Calculated properties

| crystal | method | volume of the unit cell (Z = 3) [Å³] | volume per atom [Å³] |
|---|---|---|---|
| cinnabar-type mercuric selenide | HSEsol | 154.4 | 25.74 |